First-principles data

1. Ti2NbIn2 [C2/m]: DFT-r2SCAN total spin moment per formula unit 0.00 μB